## Ca2Ga3 (space group #63)
r2SCAN results
volume of the conventional unit cell (20 atoms): 513.0 Å³